{"formula": "Ba3IrO6 (barium iridium oxide)", "sg": "C2/m, no. 12", "xc": "r²SCAN", "remark": "not the ground state", "total spin moment per formula unit [μB]": 3.0}
{"formula": "Sc2TiMnSi2 (scandium titanium manganese silicide)", "sg": "P-4m2, no. 115", "xc": "GGA-PBEsol", "total magnetic moment [μB per formula unit]": 0.57}
{"formula": "RaNbO3", "sg": "R-3m", "xc": "r²SCAN", "total spin moment [μB per formula unit]": 0.33}
{"formula": "intermetallic Mn2PbAl", "sg": "P4/mmm, no. 123", "xc": "HLE17", "remark": "doubtful: the cells may differ in a second way, such as a distortion that only some of them made, so their differences needn't come from the stated change; another spin order may be lower", "magnetic moment per formula unit [μB]": 7.21}
{"formula": "MgAl2S4 (magnesium aluminum sulfide)", "sg": "I-4, no. 82", "xc": "r²SCANh", "magnetic moment [μB per formula unit]": 0.00}
{"formula": "LiInSn", "sg": "P63mc", "xc": "r²SCAN", "magnetic moment per formula unit [μB]": 0.00}
{"formula": "intermetallic HfBe2", "sg": "P6/mmm, no. 191", "xc": "r²SCAN+rVV10", "magnetic moment [μB per formula unit]": 0.00}
{"formula": "Tl2CuIn3S6 (thallium copper indium sulfide)", "sg": "R3m, no. 160", "xc": "r²SCAN", "total moment μ_tot [μB per formula unit]": 0.00}
{"formula": "Ta3V5O15 (tantalum vanadium oxide)", "sg": "P-1, no. 2", "xc": "r²SCAN+U", "total spin moment [μB per formula unit]": 10.00}
{"formula": "intermetallic PdCu5", "sg": "P-6m2, no. 187", "xc": "GGA-PBE", "total magnetization per formula unit [μ_B]": 0.00}
{"formula": "Sb2Te3", "sg": "Pnma, no. 62", "xc": "r²SCAN+D4", "total moment μ_tot [μB per formula unit]": 0.00}
{"formula": "Fe2Ag2Si2O7", "sg": "Ama2, no. 40", "xc": "r²SCAN", "total spin moment per formula unit [μB]": 0.00}